Computed values

## rubidium strontium chromium oxide RbSrCrO₄ (P2₁/m)
r2SCAN+U results
electron density-of-states effective mass: 2.8 mₑ
effective density of states at the conduction band edge at room temperature: 1.2e+20 per cm³
separation between the lowest conduction band and the next one of the same spin: 0.15 eV
energy of the opposite-spin conduction band minimum above the CBM: 0.80 eV
effective mass (holes): 12 mₑ
valence-band density-of-states effective mass: 8.4 mₑ

## La4PdAg (P4/mcc)
r2SCAN results
atomisation energy per atom: 4.13 eV per atom
density ρ: 6.97 g/cm³

## tantalum niobium indium germanide TaNbInGe (P3̄m1)
HSE06 results
remark: doubtful: it relaxed to a cell whose proportions differ from the given one's by over 8%
heat of formation: 0.1 eV per atom

## Y₂PtAg intermetallic (Pmc2₁)
r2SCAN results
electric field gradient V_zz at Ag: -7.78 ×10²¹ V/m²
electric field gradient asymmetry η at the silver nucleus: 0.63